Simulation summary

Compound & Space group & Theory & Result \\
\hline
VMnGa5 & Cmmm & r2SCAN & quadrupole coupling size (Mn) 43.8 MHz; highest NQR line (Mn) 12.5 MHz \\
Sr6Ga2RuO12 & C2/m & r2SCAN & quadrupole coupling size (Ru) 128 MHz; highest NQR line (Ru) 36.8 MHz \\
CuScTiS4 & Imma & r2SCAN & quadrupole coupling size (Sc) 5.04 MHz; highest NQR line (Sc) 1.07 MHz; field gradient Vzz (Ti) -1.90 ×10²¹ V/m²; field gradient's asymmetry (Ti) 0.69; quadrupole coupling size (Ti) 11.3 MHz; highest NQR line (Ti) 2.31 MHz \\
KNaTe & Pnma & r2SCAN+rVV10 & quadrupole coupling size (Na) 0.498 MHz; highest NQR line (Na) 0.250 MHz; field gradient Vzz (Te) 3.02 ×10²¹ V/m²; field gradient's asymmetry (Te) 0.76 \\